DFT results

Calculations on Mg3Pt4Ga (I4/mmm) with DFT (r2SCAN) yield a volume of the conventional unit cell of 243.2 Å³ and a number of atoms in the cell of 16. Calculations on Sc2Te3 (R-3) with DFT-LDA yield a volume of the conventional unit cell (hexagonal axes) of 841.9 Å³ and a number of formula units Z of 6. Calculations on NaCa3Bi2H (Immm) with DFT (r2SCAN) yield a unit cell volume of 373.9 Å³ and a number of atoms in the cell of 14. With DFT-LDA, we obtain for rhombohedral BaTiO3 (R3m) a volume of the unit cell (hexagonal axes, 15 atoms) of 186.1 Å³ and a volume per atom of 12.40 Å³.